BaRuAs in No. 129 by rMS-RPBEl => cell volume V (6 atoms) 176.3 Å³
Ti$_6$Ga$_2$C in No. 225 by DFT-r2SCAN (remark: doubtful) => cell volume V 547.8 Å³, number of atoms in the cell 36, volume per atom 15.22 Å³
NbFeBe$_4$ in No. 187 by DFT-r2SCAN => cell volume V 61.74 Å³, number of atoms in the cell 6
SrZnNpO5 in C2/c by DFT-r2SCAN => cell volume V (Z = 4) 487.4 Å³
alpha-KNO$_3$ by DFT-r2SCAN => cell volume V (20 atoms) 310.6 Å³
Ag$_2$CuAl in No. 123 by DFT-HSE06 (remark: doubtful: it relaxed to a cell whose proportions differ from the given one's by over 8%) => cell volume V 61.87 Å³, number of formula units Z 1
VF$_2$ in No. 162 by r²SCAN+U => cell volume V (Z = 3) 109.5 Å³, volume per atom 12.17 Å³
LaRhAs in No. 109 by vdW-DF2 => cell volume V (Z = 4) 293.6 Å³